{"formula": "orthorhombic Ag3PS4(010) covered by trigonal Ag2BaS2(0001)", "xc": "r²SCAN+rVV10", "separation work [J m⁻²]": 0.61, "shortest distance across the interface [angstrom]": 2.49, "interface dipole potential [eV]": -0.60}
{"formula": "cubic CdTe(111)B covered by hexagonal MoTe2(0001)", "xc": "r²SCAN+rVV10", "separation work [J m⁻²]": 0.35, "shortest distance across the interface [angstrom]": 2.86, "interface dipole potential [eV]": -0.51}
{"formula": "trigonal SrMg2Sb2(0001) covered by cubic SiGe(110)", "xc": "r²SCAN+rVV10", "separation work [J m⁻²]": 0.92, "shortest distance across the interface [angstrom]": 2.52, "interface dipole potential [eV]": 1.40}
{"formula": "rhombohedral BaTiF6(10-10) covered by orthorhombic ZrSi2(010)", "xc": "r²SCAN+rVV10", "remark": "this method failed a lab check: work of separation", "separation work [J m⁻²]": 1.16}
{"formula": "hexagonal BeO(10-10) covered by SnSe(010) (Cmcm)", "xc": "r²SCAN+rVV10", "separation work [J m⁻²]": 0.48, "shortest distance across the interface [angstrom]": 2.78, "interface dipole potential [eV]": 0.24}
{"formula": "Im-3m Mo(111) on F-43m ZnS(111)A, fit 2", "xc": "r²SCAN+rVV10", "remark": "this method failed a lab check: work of separation", "separation work [J m⁻²]": 2.23}
{"formula": "cubic ScAs(100) covered by cubic Ir(100)", "xc": "r²SCAN+rVV10", "separation work [J m⁻²]": 3.94, "shortest distance across the interface [angstrom]": 2.58, "work function of Ir minus that of ScAs [eV]": 1.39}
{"formula": "Ta-ended 211 MAX-type Ta2AlC(0001) covered by In(101)", "xc": "r²SCAN+rVV10", "ideal work of separation (W_sep) [J m⁻²]": 3.13, "work of adhesion W_ad (at most 2γ_metal) [J m⁻²]": 1.03, "Young–Dupré contact angle [degrees]": 0, "film–substrate separation [angstrom]": 2.40}
{"formula": "orthorhombic BaNb2O6(021) covered by cubic Al(100)", "xc": "r²SCAN+rVV10", "remark": "this method failed a lab check: work of separation", "separation work [J m⁻²]": 0.69}
{"formula": "monoclinic BiVO4(010) covered by tetragonal CaO2(001)", "xc": "r²SCAN+rVV10", "separation work [J m⁻²]": 0.507, "shortest distance across the interface [angstrom]": 2.40, "interface dipole potential [eV]": -0.444}
{"formula": "hexagonal SrAgP(0001) covered by hexagonal Co(0001)", "xc": "r²SCAN+rVV10", "remark": "this method failed a lab check: work of separation", "separation work [J m⁻²]": 2.18}
{"formula": "fluorite-type CaF2(111) covered by Zr(0001)", "xc": "r²SCAN+rVV10", "remark": "this method failed a lab check: a work of adhesion's change between two substrates", "ideal work of separation (W_sep) [J m⁻²]": 0.79, "work of adhesion W_ad (at most 2γ_metal) [J m⁻²]": 0.79, "Young–Dupré contact angle [degrees]": 127}
{"formula": "C2/c Cu6Sn5(100) on Fm-3m Au(110)", "xc": "r²SCAN+rVV10", "separation work [J m⁻²]": 2.28, "shortest distance across the interface [angstrom]": 2.57, "work function of Cu6Sn5 minus that of Au [eV]": -0.47}
{"formula": "orthorhombic P2O5(100) covered by SiO2(001) (I-42d), coincidence cell 2", "xc": "r²SCAN+rVV10", "separation work [J m⁻²]": 0.538, "shortest distance across the interface [angstrom]": 1.59, "interface dipole potential [eV]": -1.41}
{"formula": "hexagonal V2AlC(0001) covered by orthorhombic CrB(111)", "xc": "r²SCAN+rVV10", "separation work [J m⁻²]": 5.94, "shortest distance across the interface [angstrom]": 2.07, "work function of CrB minus that of V2AlC [eV]": 0.232}
{"formula": "C2/c Lu2SiO5(10-1) on F-43m InP(110)", "xc": "r²SCAN+rVV10", "separation work [J m⁻²]": 0.579, "shortest distance across the interface [angstrom]": 2.20, "interface dipole potential [eV]": 0.361}
{"formula": "cubic HfO2(111) covered by TiSi2(001) (Fddd)", "xc": "r²SCAN+rVV10", "remark": "this method failed a lab check: work of separation", "separation work [J m⁻²]": 1.29}
{"formula": "cubic ZrN(100) covered by hexagonal Tb(0001)", "xc": "r²SCAN+rVV10", "separation work [J m⁻²]": 2.28, "shortest distance across the interface [angstrom]": 2.46, "work function of Tb minus that of ZrN [eV]": 1.10}
{"formula": "tetragonal RuIn3(101) covered by hexagonal PdTe(10-10)", "xc": "r²SCAN+rVV10", "remark": "this method failed a lab check: work of separation", "separation work [J m⁻²]": 1.83}
{"formula": "B-ended aluminium diboride-type TiB2(0001) covered by Rh(111)", "xc": "r²SCAN+rVV10", "remark": "this method failed its lab check", "ideal work of separation (W_sep) [J m⁻²]": 5.25, "work of adhesion W_ad (at most 2γ_metal) [J m⁻²]": 5.25, "Young–Dupré contact angle [degrees]": 15}
{"formula": "scheelite-type BaWO4(101) covered by Mo(110)", "xc": "r²SCAN+rVV10", "remark": "this method failed a lab check: a work of adhesion's change between two substrates", "ideal work of separation (W_sep) [J m⁻²]": 0.68, "work of adhesion W_ad (at most 2γ_metal) [J m⁻²]": 0.68, "Young–Dupré contact angle [degrees]": 143}
{"formula": "I4/mcm Nb5Ge3(101) on P42/mnm TaO2(100)", "xc": "r²SCAN+rVV10", "separation work [J m⁻²]": 2.46, "shortest distance across the interface [angstrom]": 1.99, "work function of Nb5Ge3 minus that of TaO2 [eV]": -0.87}
{"formula": "cubic InSb(100) covered by cubic TiRu(100)", "xc": "r²SCAN+rVV10", "remark": "this method failed a lab check: work of separation", "separation work [J m⁻²]": 3.14}
{"formula": "R-3m Bi2Te2Se(0001) on Pnnm Bi2O2S(110)", "xc": "r²SCAN+rVV10", "separation work [J m⁻²]": 0.28, "shortest distance across the interface [angstrom]": 3.24, "interface dipole potential [eV]": 0.05}